Computed values

r2SCAN with HSE06 band edges run on monoclinic Lu2Ti4O11 (space group C2/c, No. 15), point defect H_{i} (remark: further charges may be stable) finished: zero-phonon transition energy for hole capture by the q = 0 defect = 3.93 eV, Franck–Condon shift for hole capture at charge 0 = 0.89 eV, average phonon energy ⟨ħω⟩ for hole trapping at a defect of charge 0 = 76 meV, S (Huang–Rhys, lower bound) for h⁺ capture at q = 0 = 11.7, ΔEb (classical, nonradiative hole capture, q = 0) = 2.62 eV, luminescence band maximum for radiative capture of a hole by the defect with charge 0 = 3.05 eV
r2SCAN with HSE06 band edges run on perovskite calcium hafnium sulfide, point defect Mn_{Hf} (remark: further charges may be stable) finished: ZPL of the conduction-band-to-defect transition (initial charge state -1) = 1.32 eV, Franck–Condon shift for electron capture at charge -1 = 0.49 eV, average phonon energy for electron capture in charge state -1 = 37 meV, lower bound to the Huang-Rhys S factor for electron capture at a centre in charge state -1 = 13.2, classical ΔEb for nonradiative electron capture at charge -1 = 0.35 eV, PL band maximum ħω_max for radiative capture of a CBM electron in charge state -1 = 0.83 eV